1. Ge2As2Te5 (P-3m1): r2SCAN+rVV10 atomic volume 27.3 Å³ per atom
2. CaHf(PO4)2 (P-3m1): HSE06 calculated minimum vertical gap between the valence and conduction bands 5.85 eV, calculated band gap with SOC 5.76 eV, calculated minimum direct band gap with spin-orbit coupling 5.82 eV
3. Ba4AsCl5 (Immm): r²SCAN r²SCAN bandgap excluding SOC 1.81 eV
4. Sc3Co (Pnma), H(i) defect: r²SCAN H–host binding energy for a single guest atom 0.97 eV, relaxation volume Ω_rel of an interstitial hydrogen atom -0.2 Å3, net spin moment change of the simulation cell after inserting one hydrogen atom 0.00 μ_B
5. Sr5In3 (I4/mcm), (112) surface, ending in half a plane of Sr over Sr: r²SCAN Sr surface-atom displacement along the outward normal, referenced to the slab center -0.32 Å
6. CsNa2NpO5 (Immm): r²SCAN mh* along b 1.3 mₑ, c-axis hole effective mass 2.5 mₑ, a-axis hole effective mass 2.7 mₑ
7. MgAs2O6 (P-31m), conduction electrons: HSE06+SOC thermoelectric power (TEP) at room temperature with doping of 1e+18 per cubic centimetre -371 uV/K, thermoelectric power (TEP) at room temperature with doping of 1e+19 per cubic centimetre -184 uV/K, thermoelectric power (TEP) at room temperature with doping of 1e+20 per cubic centimetre -55 uV/K
8. Cr2Ni6Ru (C2/m): r²SCAN chromium 3d occupation number per atom 5.0, band center ε_3d − EF of occupied Cr states -2.36 eV, nickel 3d occupation number per atom 8.8, band center ε_3d − EF of occupied Ni states -2.11 eV, ruthenium 4d occupation number per atom 7.3, band center ε_4d − EF of occupied Ru states -3.36 eV
9. Fe11O12 (P-1), (010) surface, ending in O over Fe4O3: r2SCAN+U O surface-atom displacement along the outward normal, referenced to the slab center 0.08 Å
10. w-AlN: r²SCAN ρ 3.27 g/cm^3, atomisation energy per atom 5.82 eV per atom [lab value: density = 3.25 g/cm³ (ceramic), cohesive energy = 5.76 eV per atom (heats of formation)]
11. Ag3PdBr7 (Cm): r2SCAN+rVV10 hull distance 56 meV atom⁻¹, atomisation energy per atom 2.54 eV per atom, ρ 5.39 g/cm^3
12. wurtzite ZnO (P63mc): B3LYP net magnetization 0.00 Bohr magnetons per atom [lab value: ZnO (P63mc): saturation moment per atom = 0.0045 μB (298 K, defect-induced, 480 nm sputtered oxygen-tuned film; thicker films diamagnetic, SQUID magnetometry)]
13. HfZrO4 (Pc), F on O's site next to Sr on Hf's site, an ordered alloy: HSE06 (remark: the host may rearrange around F_O–Sr_Hf(+1)) transition level (+/-) above Ev 1.06 eV, transition level (+/-) below Ec 4.53 eV
14. MgZrCu2 (P63/mmc): r²SCAN C11 178 GPa, C12 64.8 GPa, C13 65.8 GPa, C33 222 GPa, C44 48.0 GPa
15. a-Ta38Ni26B22W14: r²SCAN (remark: a learned potential made the glass) mass density 14.0 g/cm^3
16. Sr2Ca2Sb2S (I4/mmm): LDA lowest Γ-point phonon frequency excluding acoustic modes (imaginary reported as negative) 49.01 cm-1
17. Mg4InBi (P4/mmm): r²SCAN interband contribution to ε2 at 0.5 eV 5.1, interband contribution to ε2 at 0.75 eV 3.8, interband contribution to ε2 at 1 eV 4.3, interband contribution to ε2 at 1.25 eV 5.1, interband contribution to ε2 at 1.5 eV 9.1, interband contribution to ε2 at 2 eV 23
18. Sr3P3N7 (P2/c), holes: r2SCAN+SOC thermoelectric power (TEP) at room temperature with doping of 1e+18 per cubic centimetre 655 uV/K, thermoelectric power (TEP) at room temperature with doping of 1e+19 per cubic centimetre 457 uV/K, thermoelectric power (TEP) at room temperature with doping of 1e+20 per cubic centimetre 262 uV/K, thermoelectric power (TEP) at room temperature with doping of 1e+21 per cubic centimetre 83 uV/K
19. glassy Ge23Si16As7Se29.7S24.3: a learned potential mass density 3.378 g/cm^3, total atomic number density 35.258 atoms/nm³, MCN 2.834
20. CoNpF6 (R-3m): r2SCAN+U hull distance 53 meV atom⁻¹, ρ 4.59 g/cm^3
21. RhIr2Te6 (C2/m): r²SCAN interband contribution to ε2 at 3 eV 20, interband contribution to ε2 at 5 eV 7.5
22. BiP2O6F (P-1): r2SCAN+rVV10 calculated VBM–CBM gap 5.20 eV
23. C16H18ClN3O (P-1): r2SCAN+rVV10 shifted to the HSE06 gap n∞ 1.82, clamped-ion dielectric permittivity ε(∞) 3.32, refractive index at a wavelength of 589 nm 1.90, optical birefringence (λ → ∞) 0.486, Δn(589 nm) 0.605, Abbe number 12
24. YBO3 (P-1): r²SCAN C45 1.4 GPa, C46 -4.2 GPa, C56 -6.8 GPa
25. ZrSn2O4 (P4/mmm): r2SCAN+rVV10 atomic volume 18.3 Å³ per atom
26. Mg2Cd3Te5 (R3m), biaxially strained by -2% in the (10-10) plane: HSE06 atomic volume 34.0 Å³ per atom
27. (10-10)-oriented Tl2TiSi3O9 surface (P63/m): r²SCAN surface IP 6.24 eV
28. PdNi5 (P-6m2): PET-OMat-S (machine-learned potential) lowest Γ-point phonon frequency excluding acoustic modes (imaginary reported as negative) 56.16 cm-1
29. GdMnCl6 (C2): r2SCAN+U+rVV10 hole effective mass parallel to the layers 2.9 mₑ, valence-band density-of-states effective mass 2.0 mₑ, effective valence band density of states (300 K) 7.2e+19 cm^-3, energy separation to the next valence band of the same spin 0.83 eV, depth of the opposite-spin valence-band top below the VBM 0.81 eV
30. NbMoCr2C2 (P4mm), V(Cr)⁰ defect (site 2 of 2), 24-atom simulation cell, with respect to the elemental phases: SCAN+rVV10 (remark: doubtful: it includes the strain energy of another functional's geometry) E_form 2.25 eV
31. (10-10)-oriented ScAuSi surface (P-6m2), outermost layer Si, subsurface Sc and, on the other side, outermost layer Au, subsurface Sc: r²SCAN γ_avg 1.89 J/m^2, half the trace of the mean surface stress tensor (tensile positive) 2.8 N/m
32. chalcopyrite ZnSnAs2: r2SCAN+rVV10 S11 + S12 at 0 K 10.5 1/TPa, elastic compliance S13 at 0 K -5.24 1/TPa, elastic compliance S33 at 0 K 15.6 1/TPa